DFT results

HSE06+D3 gives ordered W<sub>0.5</sub>Mo<sub>0.5</sub>Se<sub>2</sub> [P-6m2] a unit-cell volume of 113.2 Å³ and a number of atoms in the cell of 6.
SevenNet-0 (machine-learned potential) gives GaIn2AlN4 [Cmmm] a unit-cell volume of 185.1 Å³, a number of formula units Z of 2 and a volume per atom of 11.57 Å³.
MACE-MPA-0 (machine-learned potential) gives Zr2SiC [P63/mmc] a unit-cell volume of 129.5 Å³, a number of atoms in the cell of 8 and a volume per atom of 16.18 Å³.
DFT-PBEsol predicts that SrFe<sub>2</sub>Se<sub>4</sub> [I4/m] has a unit-cell volume of 296.5 Å³ and a number of atoms in the cell of 14.
MACE-MPA-0 (machine-learned potential) predicts that Ag<sub>3</sub>Cu<sub>3</sub>Sn<sub>2</sub> [Pmm2] has a unit-cell volume (8 atoms) of 136.7 Å³.
r2SCAN+rVV10 predicts that PbBi2Te2 [P-3m1] has a unit-cell volume of 519.6 Å³, a number of formula units Z of 3 and a volume per atom of 34.64 Å³.
DFT-HSE06 predicts that V<sub>3</sub>Cu<sub>2</sub> [I4/mmm] has a unit-cell volume (Z = 2) of 125.5 Å³.
DFT-HSE06 predicts that Ti<sub>2</sub>WGe<sub>2</sub> [P4/mbm] has a unit-cell volume (10 atoms) of 153.3 Å³ and a volume per atom of 15.33 Å³.